Formula	Symmetry	System	Method	Remark	Result
ordered Rb₁.₅K₀.₅Te	#115	-	r²SCAN+rVV10	-	splitting of the top two valence bands 0.00 eV
K2PbHfTe4	P2/m	at 1.5 GPa	r2SCAN	-	lowest zone-centre optic mode frequency (negative when imaginary) 39.07 cm-1
NbV₃Ru₂	#65	-	r2SCAN	-	absolute value of the nuclear quadrupole coupling constant of ruthenium 47.1 MHz; max. NQR freq. (Ru) 14.0 MHz
amorphous B₀.₅₅₄N₀.₄₄₆:H (8 at.% H, mass density 2.849 g cm⁻³)	-	-	r²SCAN+rVV10	a learned potential made the glass	calculated pressure 7.4 GPa
NaMg2V3O10	P-1	-	r2SCAN	-	C45 0.1 GPa; C46 -3.2 GPa; C56 -1.1 GPa
K2NaNiF6	I4/mmm	-	r²SCAN+U	-	net magnetic moment μ 0.10 Bohr magnetons per atom
LaRu₂P₂	#139	-	r2SCAN	-	electric field gradient Vzz at La -5.17 ×10²¹ V/m²; lanthanum electric field gradient (EFG) asymmetry parameter 0.00; absolute value of the nuclear quadrupole coupling constant of lanthanum 25.7 MHz; max. NQR freq. (La) 5.52 MHz; electric field gradient Vzz at Ru 3.54 ×10²¹ V/m²; ruthenium electric field gradient (EFG) asymmetry parameter 0.00
SnAsTe₃	#160	-	r²SCAN+rVV10	-	tin 5s occupation number per atom 1.6; occupied Sn 5s band center relative to the Fermi level -6.78 eV; tin 5p occupation number per atom 2.2; occupied Sn 5p band center relative to the Fermi level -4.21 eV; arsenic 4s occupation number per atom 1.9; occupied As 4s band center relative to the Fermi level -10.73 eV
KBrO4	Pnma	(100) surface, ending in O over K	r2SCAN	-	E_surf 0.23 J/m²
SrSnS3	Pm-3m	-	PBEsol	-	mean atomic volume 24.7 Å3/atom
Y₄ZrZn₅	#123	-	r2SCAN	-	mean Bader charge on yttrium atoms 1.48 e; mean Bader charge on zirconium atoms 1.04 e; mean Bader charge on zinc atoms -1.39 e
zinc blende MgSe	-	As_Se, Δμ at the growth limit of lowest defect ΔHf	r²SCAN+rVV10 with HSE06 band edges	-	E_form (EF at midgap) 1.33 eV
HfZr₂P	#63	-	r2SCAN	-	electric field gradient Vzz at Hf 16.1 ×10²¹ V/m²; hafnium electric field gradient (EFG) asymmetry parameter 0.76; absolute value of the nuclear quadrupole coupling constant of hafnium 1310 MHz; max. NQR freq. (Hf) 263 MHz; electric field gradient Vzz at Zr 1.57 ×10²¹ V/m²; zirconium electric field gradient (EFG) asymmetry parameter 0.20
Zr₄AuInC₂	#187	-	r2SCAN	-	enthalpy of formation -0.79 eV/atom
Sc4AuAlC2	P-6m2	-	r2SCAN	-	reflectance at 450 nm 48 %; reflectance at 550 nm 52 %; reflectance at 633 nm 48 %; reflectance at 650 nm 46 %
MoRu₃	#194	-	r2SCAN	-	thermal pressure coefficient along the a axis at 300 K 6.0 MPa/K; b-axis thermal pressure coefficient at 300 K 6.0 MPa/K; c-axis thermal pressure coefficient at 300 K 7.5 MPa/K
La₈PdAu₂	#12	-	r2SCAN	-	mean atomic volume 30.9 Å3/atom
CaScSe₂	#129	-	r2SCAN	-	real part ε1 of the complex permittivity for 633 nm light 1.3; imaginary part of the dielectric constant at a wavelength of 633 nm 1.2
anatase TiO2	I41/amd	Mg on Ti's site next to Nb on Ti's site	HSE06	the host may rearrange around Mg_Ti–Nb_Ti(+2)	M_tot (q = +2) 1 Bohr magnetons
Mn₃Sn	#225	-	r2SCAN	-	average Bader volume of Mn 14.3 Å^3; average Bader volume of Sn 22.6 Å^3
YBi2MnO6	P1	-	r²SCAN+U shifted to the HSE06 gap	-	long-wavelength refractive index 2.22; ε_inf 4.93; RI at 589 nm 2.30; optical birefringence (λ → ∞) 0.151; 589 nm birefringence 0.174; Abbe number Vd 21
HfTaSi	#139	(001) surface, 21.7-Å-thick slab	TASK	-	WF 2.56 eV
ordered GeS₀.₅Se₁.₅	#8	biaxial ε∥ = -2.4%, (001) plane	SevenNet-l3i5+D3(BJ) (machine-learned potential)	doubtful: it relaxed to a cell whose proportions differ from the given one's by over 8%; without LO-TO splitting	highest optical phonon frequency at Γ 397 cm-1
La3CuSiSe7	P63	interstitial H, in the growth that favours it most	r²SCAN+rVV10 with HSE06 band edges	further charges may be stable	E_form (EF at midgap) 1.74 eV
Bi₃MnS₆	#11	-	r2SCAN	-	me*[010] 0.89 mₑ; me* at 5° from c 3.3 mₑ; effective electron mass at 5° to the a* axis 5.1 mₑ
HfRuCoZn	F-43m	-	PBEsol	-	Debye temperature from elastic wave velocities 335.5 K
ScAsS₃	#62	Va_As	HSE06	-	transition level (+1/-1) above Ev 0.94 eV; transition level (+1/-1) below Ec 0.65 eV; transition level (-1/-3) above Ev 1.48 eV; transition level (-1/-3) below Ec 0.11 eV
Ti2Ge3	Pmmn	no spin	r2SCAN	-	mass density 6.48 g cm⁻³; atomisation energy per atom 4.69 eV/atom; DOS(EF) 0.422 per eV per atom
MgFeIn4	Pmma	-	r2SCAN	-	plasma frequency ωp 3.28 eV; root mean square (RMS) electron velocity on the Fermi surface 5.21 ×10⁵ m/s; figure of merit ρ0λ 25.6 ×10⁻¹⁶ Ω m²; plasma frequency along the direction where it is lowest 2.32 eV; ωp,max 4.21 eV; ρ0λ along the best axis 16.4 ×10⁻¹⁶ Ω m²
C₁₂H₁₇KO	#4	-	r²SCAN+rVV10	-	minimum hydrogen–carbon bond distance d_min 1.08 angstrom; minimum carbon–oxygen bond distance d_min 1.30 angstrom; first-neighbor distance r(C–C) 1.39 angstrom; minimum potassium–oxygen bond distance d_min 2.52 angstrom
SrRu4Sb12	Im-3	-	r2SCAN	-	antimony electric field gradient (EFG) asymmetry parameter 0.51; absolute value of the nuclear quadrupole coupling constant of antimony 239 MHz; max. NQR freq. (Sb) 68.4 MHz
C₂₀H₂₄CoN₁₄O₄	#2	-	r²SCAN+rVV10	-	opposite-spin valence band edge below the VBM 0.24 eV; CBM offset between the two spin channels 0.99 eV